formula & space group & case & method & remark & result \\
\hline
orthorhombic strontium sulfate & Pnma, orthorhombic & - & HSE06 & - & calculated least direct gap 7.91 eV; calculated band gap with spin-orbit coupling 7.75 eV \\
Sr6GaRu2O12 & C2/m & - & r²SCAN & - & rms displacement along one axis at 0 K (Sr) 0.040 Å; rms displacement along one axis at 0 K (Ga) 0.035 Å; rms displacement along one axis at 0 K (Ru) 0.029 Å; rms displacement along one axis at 0 K (O) 0.061 Å \\
tetragonal Ti9Ga2Al & P4/mmm, tetragonal & - & r²SCAN & - & magnetic moment 0.00 μB per atom \\
fluorite calcium fluoride & - & vacancy–O complex (VCa–OF) & r²SCAN & the host may rearrange around O_F–v_Ca(-1); O_F–v_Ca can rearrange into a lower defect; the host may rearrange around O_F(+1) & binding energy (positive if they attract) (O_F(+1) + v_Ca(-2) → O_F–v_Ca(-1)) 1.79 eV \\
monoclinic VTeO4F & P21, monoclinic & scheme: MBD-FI, parts: layers & HSE06 without dispersion (on r2SCAN+rVV10's structures) & - & exfoliation energy in HSE06 without a dispersion term 3.9 meV/Å² \\
amorphous Hf49Si26La25 oxide & - & - & r²SCAN & a learned potential made the glass & static dielectric constant 16.571 \\
tetragonal SrPdNiBiSb & P4/nmm, tetragonal & - & PET-OMat-S (machine-learned potential) & - & bulk modulus 68 GPa \\
hexagonal Mn4GeC2As & P-6m2, hexagonal & - & r²SCAN & - & formation energy -0.04 eV per atom \\